rock-salt CaO (Fm-3m, no. 225), -0.8% [111] uniaxial strain; PBEsol; cell length a 4.769 Å; crystal density 3.434 g/cm^3; mean nearest-neighbor separation 2.385 Å; minimum first-shell coordination distance d_min of Ca 2.385 Å; longest center-to-vertex distance in the Ca coordination polyhedron 2.385 Å; mean transverse strain ε_trans 0.186 % [experiment: unstrained CaO (Fm-3m): density 3.32 g/cm³ (293 K, approximate); unstrained CaO (sodium chloride structure, Fm-3m): a = 4.8 Å (298 K)]
Pb2OF2 (Pnma), gap: HSE06, wavelength: 589, thickness: 500; PBE with spin-orbit coupling, by independent particles and with the shift to HSE06's gap; IPA optical dielectric constant including spin-orbit interaction 4.50
hexagonal YPd2Al (P63/mmc, no. 194); r2SCAN; crystal density 7.29 g/cm^3; decomposition energy (negative if stable) -21 meV atom⁻¹; cohesive energy Ec 4.94 eV/atom; density of states at the Fermi energy 0.54 per eV per atom
orthorhombic NaMgSc(CN2)F4 (Pnma, no. 62); HSE06; theoretical smallest direct band-gap energy Eg,dir 5.28 eV
orthorhombic EuY3S4 (Pmmm, no. 47); r2SCAN; crystal density 5.19 g/cm^3; decomposition energy (negative if stable) 11 meV atom⁻¹; cohesive energy Ec 5.61 eV/atom; density of states at the Fermi energy 0.43 per eV per atom
monoclinic LuScW2N6 (Pc, no. 7); r²SCAN+rVV10; crystal density 9.90 g/cm^3; decomposition energy (negative if stable) 28 meV atom⁻¹; cohesive energy Ec 6.63 eV/atom
monoclinic Ba4Sb2B2Se9 (P2/m, no. 10); r²SCAN+rVV10; crystal density 5.06 g/cm^3; cohesive energy Ec 4.26 eV/atom
rhombohedral B2AsSb (R3m, no. 160), +1.5% [0001] uniaxial strain; PBE0@PBE; theoretical electronic band gap 1.8 eV
ZnTe with 5% CdTe, doped with 10^19.3 cm⁻³ P, grown at 1000 °C with anion share 0.4; VASP (PBEsol) (remark: in holes, at the solubility limit); base-10 logarithm of the doping limit per cm³ 20.19
trigonal ZrSnS4 (P-3m1, no. 164); r²SCAN+rVV10 (remark: without LO-TO splitting); maximum zone-center phonon frequency (no LO-TO splitting) 359 1/cm
orthorhombic Rb2NiAs2 (Cmcm, no. 63); HSE06; theoretical smallest direct band-gap energy Eg,dir 1.59 eV
Ag5AsS4 (Cmc21); PBEsol; orientationally averaged effective hole mass (harmonic average) 0.907 m_e
rhombohedral LiYTe2 (R-3m, no. 166); PBEsol; lowest zone-center optical phonon frequency (negative if imaginary) 93.46 1/cm; direction-averaged optical dielectric constant 9.143; coefficient of linear expansion at 300 K averaged over the three principal axes 21.57 ppm/°C; α⊥c(300 K) 18.96 ppm/°C; linear thermal expansivity along c at 300 K 26.81 ppm/°C; Grüneisen constant γ at 300 K 1.602
tetragonal CaSc5Al4 (P4/mmm, no. 123); r2SCAN; heat of formation -0.3 eV/atom
tetragonal Hf2Rh2SiTe (P-4m2, no. 115); r2SCAN; crystal density 10.31 g/cm^3; cohesive energy Ec 6.02 eV/atom
CuSbSe2 (Cmc21); HSE06; theoretical smallest direct band-gap energy Eg,dir 0.93 eV